DFT results

At the HSE06, on the structure from r2SCANh level, α-AgGaO2 in R-3m shows an ion-clamped dielectric constant from the HSE06 hybrid functional of 5.07.
At the r2SCAN level, SrZrSi3O9 in P-6c2 shows a maximum longitudinal piezoelectric coefficient e$_{33}$* of 0.08 C/m², a longitudinal piezoelectric d constant maximised over direction of 0.8 pC/N, a largest piezoelectric shear constant d of 1.5 pC/N, a magnitude of the hydrostatic piezoelectric strain constant of 0.0 pC/N, a highest longitudinal piezoelectric coefficient g of 10.2 mV m/N and a (k_t²)_max of 0.0 %.
According to r2SCAN, tetragonal Hf$_2$CrPd in P4/mmm, No. 123 has an average volume per atom of 17.4 Å^3/atom.
At the r2SCAN level, hexagonal Ba$_3$CrN$_3$ in P6$_3$/m, No. 176 (remark: may be too low, without LO-TO splitting) shows a maximum phonon wavenumber of 851 cm⁻¹.